When the lead hafnium oxide Pb2HfO6 (space group P4_2/mnm) is calculated with DD-r²SCANH with spin-orbit coupling, the calculated band-gap energy is 2.64 eV.
We ran HSE06 hybrid DFT on wurtzite boron phosphide (+0.75% biaxial strain parallel to (11-20)) and found that its calculated band-gap energy is 1.67 eV. In experiments on unstrained BP (phase not stated), the band gap is 2.1 eV (indirect, approximate).
We ran r2SCAN meta-GGA on RbP3 (space group I4/mcm) and found that its calculated band-gap energy is 1.56 eV.
We ran GW (G₀W₀@HSE06) on TiSeHBr (space group R3m) (cell parameters taken from HfSeHBr) and found that its calculated band-gap energy is 2.10 eV.
We ran HSE06 hybrid DFT on Y2C3N6 (space group C2/m) and found that its calculated band-gap energy is 3.57 eV.
When Al2Ga4PSb5 (space group P3m1) is calculated with r2SCAN meta-GGA, the calculated band-gap energy is 0.18 eV.
When the copper selenide Cu3Se2 (space group R32) (cell parameters taken from Pd3Se2) is calculated with DFT (PBEsol), the calculated band-gap energy is 0.00 eV.
We ran r2SCAN meta-GGA on the lanthanum vanadium oxide LaV3O9 (space group P2_1/m) and found that its calculated band-gap energy is 2.93 eV.
We ran HSE06 hybrid DFT on Ag6Br5F (space group P3m1) and found that its calculated band-gap energy is 1.75 eV.
When ordered TaTe1.5S0.5 (space group P-1) is calculated with r²SCAN+rVV10, the calculated band-gap energy is 0.00 eV.
When Bi2OSe2 (space group P4/nmm) is calculated with HSE06 hybrid DFT, the calculated band-gap energy is 1.10 eV.
We ran r²SCAN+D3(BJ) on Ca2SnO4 (calcium orthostannate) (space group Fddd) and found that its calculated band-gap energy is 2.99 eV. In the lab, Ca2SnO4 (Pbam) shows a band gap of 5.05 eV.
When the cadmium mercury zinc telluride CdHgZn2Te4 (space group P-4m2) is calculated with DD-r²SCANH, the calculated band-gap energy is 1.45 eV.
We ran HSE06 hybrid DFT on defect chalcopyrite cadmium gallium selenide and found that its calculated band-gap energy is 2.44 eV. In the lab, CdGa2Se4 (I-4) shows a band gap of 2.43 eV (single crystal, photoelectric measurements).
We ran HISS on the (001) surface of Ca2SiO4 (space group C2/c) (8.9 Å film) and found that its calculated band-gap energy is 6.27 eV.
We ran HSE06 hybrid DFT on KTcF6 (space group P312) and found that its calculated band-gap energy is 2.03 eV.
When Al2FrSbTe2 (space group P-4m2) is calculated with r²SCAN+D4, the calculated band-gap energy is 1.35 eV.
We ran HSE06 hybrid DFT on Na3Sc(BO3)2 (space group P21/c) and found that its calculated band-gap energy is 5.56 eV.
We ran DFT-LDA on the potassium sodium indium arsenide KNaIn2As2 (space group Cm) (m/n superlattice, m = 1, n = 1) (remark: doubtful: the gap is so narrow that the bands may be crossed or inverted) and found that its calculated band-gap energy is 0.14 eV.
We ran DFT-LDA on the calcium bismuth antimonide Ca2BiSb2 (space group Immm) and found that its calculated band-gap energy is 0.00 eV.
We ran r2SCAN meta-GGA on CoNi5 intermetallic (space group Cmmm) (cell parameters taken from CoPd5) and found that its calculated band-gap energy is 0.00 eV.
We ran HSE06 hybrid DFT on the potassium silver sulfide K3AgS2 (space group R-3c) and found that its calculated band-gap energy is 3.39 eV.
We ran HSE06 hybrid DFT on Rh2CuIn intermetallic (space group Fm-3m) and found that its calculated band-gap energy is 0.00 eV.
We ran HSE06 hybrid DFT on the cesium potassium rhodium chloride Cs2KRhCl6 (space group Fm-3m) and found that its calculated band-gap energy is 3.45 eV.
We ran DFT (PBEsol) on the vanadium molybdenum oxide V2MoO8 (space group Cmm2) and found that its calculated band-gap energy is 0.77 eV.
When C26H24N2NiO2S4 (space group P-1) is calculated with HSE06 hybrid DFT, the calculated band-gap energy is 3.37 eV.
When Fe6Co intermetallic (space group R-3m) is calculated with r2SCAN meta-GGA, the calculated band-gap energy is 0.00 eV.
We ran HSE06 hybrid DFT on W2U11Li8Na2O44 (space group P-1) and found that its calculated band-gap energy is 3.29 eV.
When Zr2BBi (space group P6_3/mmc) is calculated with r2SCAN meta-GGA, the calculated band-gap energy is 0.00 eV.
When RaCuTe2O7 (space group Ama2) is calculated with HSE06 hybrid DFT, the calculated band-gap energy is 3.63 eV.
We ran r2SCAN meta-GGA on ordered Sr4.5Ca0.5Si3 (space group I4/m) and found that its calculated band-gap energy is 0.00 eV.
When Al4B3P7 (space group Imm2) is calculated with PBE0-1/3, the calculated band-gap energy is 2.61 eV.